Compound & Space group & Case & Functional & Result \\
\hline
AgAsSeO6 & #149 & - & HSE06 hybrid DFT & theoretical bandgap energy 2.0 eV \\
Ca2Pt6Ge & #12 & - & r2SCAN meta-GGA & density of states at the Fermi energy including spin-orbit interaction 0.32 per eV per atom \\
Nb4Cr4CN3 & #38 & substitutional S on the N site (site 2 of 2), 1-in-6 replacement & DFT-LDA & density of states within about 0.4 eV of the Fermi energy 0.461 states/eV per atom \\
I-43d Bi4Si3O12(110) on F-43m CdS(110) & - & - & r2SCAN+rVV10 & ideal work of separation (W_sep) 0.473 J/m²; smallest cross-interface atomic separation 2.30 Å; potential step due to the interface dipole -0.838 eV \\